Simulation summary

We ran r2SCAN meta-GGA on TmSeF (space group Pnma) (remark: 4f levels left out) and found that its E_hull is 0.0 meV atom⁻¹ and its volumetric mass density is 7.25 g/cm3.

When SrMn₂Cl₆ (space group P3̄1m) is calculated with r²SCAN+U+rVV10, the E_hull is 18 meV atom⁻¹ and the volumetric mass density is 2.97 g/cm3.

We ran r²SCAN+rVV10 on TmYAg₂Te₄ (space group Cmm2) (remark: 4f levels left out) and found that its E_hull is 1 meV atom⁻¹, its volumetric mass density is 7.09 g/cm3 and its ΔHf (incl. SOC) is -1.054 eV/atom.

When CaAgP₃O₉ (space group P1̄) is calculated with r2SCAN meta-GGA, the E_hull is 0.0 meV atom⁻¹, the crystal binding energy relative to isolated atoms is 5.27 eV/atom and the volumetric mass density is 3.59 g/cm3.